Task: estimate the r2SCAN+rVV10 result for amorphous Si50La40B10 oxide (remark: a learned potential made the glass; this method failed its lab check; its conductivities tend to be low).
Answer: Allen-Feldman thermal conductivity at 600 K 0.711 W/(m·K)

Q: What does r2SCAN+rVV10 give for monoclinic Rb₂Cd₂Te₂Se (C2/m, no. 12)?
A: The mh* along b is 0.39 m_0, the mh* (18° from c*) is 2.6 m_0 and the effective hole mass along a direction 18° from the a axis is 20 m_0.

Q: What does r²SCAN give for Br-site Te (site 2 of 2) in monoclinic CaH₂PbO₂Br₂ (Cm, no. 8) (1 out of 8)?
A: The substitutional energy is 3.02 eV.

Q: What does r²SCAN give for monoclinic SrCu₂(TeO₃)₂Cl₂ (P2₁, no. 4) (at 600 kelvin)?
A: The lattice thermal conductivity is 0.95 W/(m·K), the κ_lat without phonon-isotope scattering is 0.95 W/(m·K), the lattice thermal conductivity at a grain size of 100 nm is 0.87 W/(m·K), the lattice thermal diffusivity is 0.41 mm²/s, the volumetric heat capacity at constant volume is 2.34 MJ/(m³ K) and the heat-capacity-weighted mean anharmonic linewidth relative to frequency (%) is 5.4.

Task: estimate the r2SCAN with HSE06 band edges result for F on S's site in Cd4OS3 (Pmn21) (site 4b at 0.25 0.33 0.11).
Answer: donor level (+/0) above Ev 1.75 eV and donor level (+/0) below Ec 0.02 eV

Task: estimate the HSE06 result for triclinic C₁₇H₉ClN₂O₂ (P1̄, no. 2).
Answer: theoretical band gap 3.31 eV

Q: What does r2SCAN+U+rVV10 give for monoclinic Mn₅Ge₃Br₁₆ (Cm, no. 8)?
A: The convex hull distance ΔE_hull is 23 meV per atom and the ρ is 4.41 g/cm3.

Task: estimate the r²SCAN result for L12 TiCo3 (Pm-3m).
Answer: average spin moment per Co atom including induced moments 0.94 μB